First-principles data

NbMoIrPt intermetallic (Pmmm) / r²SCAN / unit-cell volume (Z = 1): 61.64 Å³
BaCaCu intermetallic (P4/nmm) / r²SCAN / unit cell volume: 202.7 Å³ / number of formula units Z: 2 / volume per atom: 33.79 Å³
C12H11BNF3 (P1) / r2SCAN+D4 / unit cell volume: 283.1 Å³ / number of atoms in the cell: 28 / volume per atom: 10.11 Å³
sodium calcium phosphide NaCaP (P4/nmm) / r2SCAN+rVV10 / volume of the unit cell: 136.0 Å³ / number of formula units Z: 2
ruthenium molybdenum telluride RuMo2Te4 (P-1) / r2SCAN+rVV10 / unit cell volume: 352.7 Å³ / number of atoms in the cell: 14 / volume per atom: 25.19 Å³
Ge2SnN4 (Pm) / PBEsol / cell volume: 190.5 Å³ / number of atoms in the cell: 14
Cu2Cd5 intermetallic (P63/mmc) / PBE / unit cell volume: 534.2 Å³ / number of atoms in the cell: 28 / volume per atom: 19.08 Å³
AlSiSbTe (P3m1) / r²SCAN / unit cell volume: 125.7 Å³ / number of atoms in the cell: 4